Computed values

Q: What does r²SCAN give for BaPd4In6 (space group P-6m2)?
A: The energy above the ground-state hull is 3 meV/atom, the cohesive energy is 3.59 eV per atom, the electronic density of states at the Fermi level N(E_F) is 0.33 per eV per atom, the bare electronic specific heat coefficient γ is 8.6 mJ/(mol K²) and the crystal density is 8.73 g/cm3.

Q: What does r²SCAN give for Ta3Mo2Pd (space group No. 123)?
A: The energy above the ground-state hull is 57 meV/atom, the cohesive energy is 6.74 eV per atom, the electronic density of states at the Fermi level N(E_F) is 0.71 per eV per atom, the bare electronic specific heat coefficient γ is 10.08 mJ/(mol K²), the crystal density is 13.97 g/cm3 and the SOC-corrected formation energy is -0.205 eV per atom.